DFT results

## CsBeSbSe3 [P21/c], wavelength: 940, thickness: 600, diameter: 5, bias: 1.2, gap: HSE06, bands: hse06
a photodiode's simulation (drift-diffusion, with HSE06's gap and carriers and r2SCAN+rVV10's spectrum) results
remark: for evenly absorbed light, since the calculation absorbs none
photodiode bandwidth: 0.48 GHz
saturation current density: 148.3 A/cm²

## pyrite platinum diphosphide
a photodiode's simulation (drift-diffusion, with HSE06's gap and AMSET on r2SCAN's bands) results
photodiode bandwidth: 73.94 GHz
bandwidth-efficiency product: 73.20 GHz
saturation current density: 15804.3 A/cm²
quantum efficiency at 530 nm: 99 %

## CoScTe [No. 216]
a photodiode's simulation (drift-diffusion, with HSE06's gap and carriers and r2SCAN+rVV10's spectrum) results
remark: for evenly absorbed light, since the calculation absorbs none
photodiode bandwidth: 9.74 GHz
saturation current density: 2022.5 A/cm²